Calculations on cubic B1 C1 Rh6 Y2 (space group Fm-3m, cubic) with DFT-r2SCAN yield a g(E_F) of 0.65 per eV per atom.
With DFT-r2SCAN, we obtain for rhombohedral C5 Nb1 Ta2 Ti2 (space group R3m, rhombohedral) a g(E_F) of 0.29 per eV per atom.
With DFT-r2SCAN, we obtain for orthorhombic Al1 Sc2 Zr5 (space group Amm2, orthorhombic) a g(E_F) of 1.00 per eV per atom.
Calculations on orthorhombic Al5 Pd3 Y2 (space group Cmc2_1, orthorhombic) with DFT-r2SCAN yield a g(E_F) of 0.39 per eV per atom.
Calculations on orthorhombic Ni1 S3 U1 (space group Pnma, orthorhombic) with DFT-r2SCAN yield a g(E_F) of 0.065 per eV per atom.
With r2SCAN+U, we obtain for Ba2Tb2Co4O11 (space group P2) a g(E_F) of 0.081 per eV per atom.
With DFT-r2SCAN, we obtain for tetragonal Au1 Mo4 V5 (space group P4/mmm, tetragonal) a g(E_F) of 0.64 per eV per atom.
With DFT-r2SCAN, we obtain for monoclinic Ir2 Sn3 (space group C2/c, monoclinic) a g(E_F) of 0.34 per eV per atom.
Calculations on tetragonal Au2 Mg1 Pt1 (space group P4/mmm, tetragonal) with DFT-r2SCAN yield a g(E_F) of 0.17 per eV per atom.
Calculations on Y2Ni (space group Cmc21) with DFT-r2SCAN yield a g(E_F) of 0.97 per eV per atom.
Calculations on orthorhombic Ba1 Ga5 Pd2 (space group Immm, orthorhombic) with DFT-r2SCAN yield a g(E_F) of 0.29 per eV per atom.
With r2SCAN+rVV10, we obtain for Ba2In3Bi5 (space group Ibam) a g(E_F) of 0.34 per eV per atom.